Task: estimate the r2SCAN with HSE06 band edges result for F incorporated on the O sublattice (FO) in Sr2Al2O5 (space group Ima2) (8c site (0.14, 0.05, 0.49), most favorable growth conditions for this defect) (remark: further charges may be stable).
Answer: formation energy with Fermi level in mid gap -0.29 eV

Q: What does r2SCAN+rVV10 with HSE06 band edges give for a P monovacancy (VP) in AgP15 (space group P-1) (2i site at (0.37, 0.55, 0.63), under the growth conditions most favorable for the defect) (remark: further charges may be stable)?
A: The formation energy with Fermi level in mid gap is 1.61 eV.

Task: estimate the r2SCAN with HSE06 band edges result for a Be monovacancy (VBe) in Be2Sn2As3P (space group C2) (under the most favorable growth conditions for the defect) (remark: further charges may be stable).
Answer: formation energy with Fermi level in mid gap 1.72 eV

Task: estimate the r2SCAN+rVV10 with HSE06 band edges result for Mg on In's site in InAsS3 (space group Cmc21) (in the growth that favours it most).
Answer: formation energy with Fermi level in mid gap 0.07 eV

Q: What does r2SCAN with HSE06 band edges give for a B monovacancy (VB) in AgHg2BS4 (space group Pmn2_1) (under the most favorable growth conditions for the defect) (remark: further charges may be stable)?
A: The formation energy with Fermi level in mid gap is 1.73 eV.

Q: What does r2SCAN with HSE06 band edges give for N incorporated on the O sublattice (NO) in NaI3O8 (space group P-4) (Wyckoff position 4h (0.09, 0.73, 0.14), chemical potentials set by the host's decomposition phases) (remark: further charges may be stable)?
A: The formation energy with Fermi level in mid gap is 4.65 eV.

Task: estimate the r2SCAN with HSE06 band edges result for Al incorporated on the Zn sublattice (AlZn) in ordered ZnSe0.8S0.2 (space group R3m) (Wyckoff site 3a, (x, y, z) = (0, 0, 0.2), atomic chemical potentials minimizing the defect formation energy).
Answer: formation energy with Fermi level in mid gap -0.09 eV

Task: estimate the r2SCAN with HSE06 band edges result for a Mg monovacancy (VMg) in MgSb2O4 (space group P4_2/mbc) (under the most favorable growth conditions for the defect) (remark: further charges may be stable).
Answer: formation energy with Fermi level in mid gap 2.95 eV

Task: estimate the r2SCAN with HSE06 band edges result for interstitial H in NbO2 (space group I41/a) (in the growth that favours it most).
Answer: formation energy with Fermi level in mid gap 1.23 eV

Q: What does r2SCAN+rVV10 with HSE06 band edges give for F incorporated on the Se sublattice (FSe) in Sb4(P2Se6)3 (space group P2_1/c) (4e position (0.16, 0.65, 0.11), grown under conditions most conducive to this defect)?
A: The formation energy with Fermi level in mid gap is 0.71 eV.

Q: What does r2SCAN with HSE06 band edges give for O incorporated on the Te sublattice (OTe) in marcasite-type osmium ditelluride (under the most favorable growth conditions for the defect) (remark: further charges may be stable)?
A: The formation energy with Fermi level in mid gap is 3.48 eV.

Task: estimate the r2SCAN with HSE06 band edges result for H incorporated on the O sublattice (HO) in beta-gallia (4i site at (0.5, 0, 0.76), under the growth conditions most favorable for the defect) (remark: further charges may be stable).
Answer: formation energy with Fermi level in mid gap 0.56 eV